Calculated properties

Compound; Space group; Theory; Result
CuFr4Br3; Cmmm; PET-MAD-S 1.6 (machine-learned potential); "unit cell volume 782.7 Å³; number of formula units Z 2"
TlBa; I4/mmm; r²SCAN; "cell volume V 605.6 Å³; number of atoms in the cell 16"
lead titanium oxide; R32; revPBE; "unit cell volume (hexagonal axes) 427.9 Å³; number of formula units Z 6"
W4S3Se4Te; Cm; rev-vdW-DF2; "unit-cell volume 487.6 Å³; number of formula units Z 2"
Pd13Fe; C2/m; r²SCAN; "unit cell volume 425.6 Å³; number of formula units Z 2"
CdK2SiS4; I-42m; PET-OMAD-S (machine-learned potential); "unit cell volume 374.4 Å³; number of atoms in the cell 16; volume per atom 23.40 Å³"
Ra4S3O; C2/m; r2SCAN+rVV10; unit-cell volume (Z = 2) 504.2 Å³
TiHfSi4; Amm2; GGA-PBE; "volume of the conventional unit cell 184.6 Å³; number of formula units Z 2"
Cu6MnTa; P4/mmm; PET-OMat-S (machine-learned potential); "cell volume V 105.0 Å³; number of atoms in the cell 8; volume per atom 13.12 Å³"
PbSi5Ge6; P3m1; HSE; "conventional cell volume 273.7 Å³; number of atoms in the cell 12; volume per atom 22.81 Å³"
Zn2BeMgSe4; R3m; GGA-PBEsol; unit cell volume (hexagonal axes, Z = 3) 524.5 Å³
ZnPd2Ti3; P4mm; r²SCAN; "unit cell volume 93.00 Å³; number of formula units Z 1"
BeRb2SiO4; F-43m; r²SCAN; "cell volume 430.4 Å³; number of formula units Z 4"
Sr8Cu4As7O31CF; Pm; r2SCAN+U; "volume of the unit cell (52 atoms) 783.6 Å³; volume per atom 15.07 Å³"
Rb2MgCl2Br2; I4/mmm; SevenNet-0+D3(BJ) (machine-learned potential); unit cell volume (Z = 2) 426.6 Å³
Pb2Li2GdCa; C2/m; PET-OMat-S (machine-learned potential); unit cell volume (Z = 2) 309.5 Å³
GaPt2; P-62m; rSCAN; "cell volume V 134.3 Å³; number of formula units Z 3; volume per atom 14.92 Å³"
WGe2; Pnma; r²SCAN; "unit cell volume 188.9 Å³; number of atoms in the cell 12; volume per atom 15.74 Å³"
InSc4YN6; P-3m1; PET-OMAD-S (machine-learned potential); "volume of the conventional unit cell 142.6 Å³; number of atoms in the cell 12"
NF3; Pa-3; r2SCAN+rVV10; "unit-cell volume 437.4 Å³; number of atoms in the cell 32"
LaNaI4; P2/m; HSE06+D3; "unit cell volume 236.5 Å³; number of atoms in the cell 6; volume per atom 39.41 Å³"
Ni2K2TeO6; C2/m; r2SCAN+U; "unit cell volume (22 atoms) 298.3 Å³; volume per atom 13.56 Å³"
magnesium gallium oxide; Cmcm; SevenNet-0 (machine-learned potential); "cell volume 272.6 Å³; number of atoms in the cell 28; volume per atom 9.735 Å³"
Ag2S4O13; C2; r2SCAN+rVV10; volume of the unit cell (Z = 2) 592.0 Å³